Li1 N4 Na3 O12 (R32, no. 155)
functional: DFT-r2SCAN
enthalpy of formation: -0.97 eV/atom

CrNbN (P4/nmm), (111) surface, ending in NbN over Cr
functional: DFT-r2SCAN
work function Φ: 4.06 eV

a-Si12Se88
functional: r2SCAN+rVV10
remark: a learned potential made the glass
harmonic vibrational heat capacity per unit mass at 500 K: 0.333 kJ/(kg K)
harmonic vibrational heat capacity per unit mass at 600 K: 0.336 kJ/(kg K)

B6 Ga1 O12 P1 Zn3 (R3m, no. 160)
functional: DFT-r2SCAN
remark: signs depend on the cell's orientation
SHG coefficient d22: 0.68 pm/V
SHG coefficient d31: -0.48 pm/V
SHG coefficient d33: 0.25 pm/V